DFT results

Crystal; System; Functional; Interstitial sulfur binding energy [eV]; Relaxation volume of one S interstitial [Å3]; net cell magnetic moment change ΔM for one added S atom [μ_B]
weberite-type La3TaO7; interstitial S (S_i); DFT (r2SCAN); -2.13; 19.9; 0.00